DFT results

Formula; Symmetry; Method; Orbital moments (spins along c, Ni) [μB]; Orbital moments (spins along a, Ni) [μB]
Cu4Pd5Ni; P4/mmm, No. 123; r2SCAN + SOC; 0.090; 0.080